Q: What does r2SCAN meta-GGA give for Ta8Ni in I4/mmm?
A: The single-crystal elastic constant C11 is 299 GPa, the single-crystal elastic constant C12 is 156 GPa, the single-crystal elastic constant C13 is 161 GPa, the single-crystal elastic constant C33 is 284 GPa, the single-crystal elastic constant C44 is 74.1 GPa and the single-crystal elastic constant C66 is 80.0 GPa.

Task: estimate the r2SCAN meta-GGA result for P2 Rh1 Se3 Y6 in C2/m.
Answer: single-crystal elastic constant C11 156 GPa, single-crystal elastic constant C12 37.2 GPa, single-crystal elastic constant C13 45.9 GPa, single-crystal elastic constant C22 145 GPa, single-crystal elastic constant C23 65.3 GPa and single-crystal elastic constant C33 133 GPa

Task: estimate the r2SCAN meta-GGA result for Bi1 O6 Pd1 Sb1 in P-31c.
Answer: single-crystal elastic constant C11 273 GPa, single-crystal elastic constant C12 132 GPa, single-crystal elastic constant C13 109 GPa, single-crystal elastic constant C33 169 GPa, single-crystal elastic constant C44 75.1 GPa and single-crystal elastic constant C15 15.9 GPa

Task: estimate the r²SCAN+U result for F11 Mn1 Na1 Zr2 in C2/m.
Answer: single-crystal elastic constant C46 -5.5 GPa